DFT results

We ran r2SCAN on orthorhombic LiTi2O3 in Immm, no. 71 and found that its conventional cell volume (12 atoms) is 108.2 Å³.
We ran r2SCAN on cubic Ti4CN3 in Pm-3m, no. 221 and found that its conventional cell volume is 76.96 Å³ and its number of formula units Z is 1.